{"compound": "tetragonal MgHgSn₂As₄", "space_group": "I-4, #82", "system": "antisite mercury on the magnesium sublattice, in the growth environment that most promotes this defect", "method": "r2SCAN+rVV10 with HSE06 band edges", "E_form (EF at midgap) [eV]": 0.10}
{"compound": "WMoTe2Se2", "space_group": "P3m1", "method": "r2SCAN+rVV10", "electron eff. mass (ab plane) [m_0]": 0.47}
{"compound": "monoclinic Nb₂PtS₅", "space_group": "C2/m, #12", "method": "DFT-r2SCAN", "total solar absorptance of an opaque surface [%]": 63, "T_vis of a 10 nm film [%]": 45, "hyperbolic spectral bandwidth Δ(ħω) [eV]": 0.00, "average imaginary part of the interband relative permittivity (800–2500 nm)": 16}
{"compound": "MgGeAs2", "space_group": "I-42d", "system": "electrons", "method": "PBEsol on HSE06 bands", "DOS effective mass including valley degeneracy at 300 K [m_0]": 0.11, "effective density of states N_eff at 300 K [×10¹⁹ per cm³]": 0.088, "modelled thermopower at 300 K for a carrier density of 1 × 10¹⁸ cm⁻³ [μV K⁻¹]": -180, "modeled maximum power factor at 300 K [μW/(cm K²)]": 17, "ε∞": 9.80, "static dielectric constant ε0": 12.0}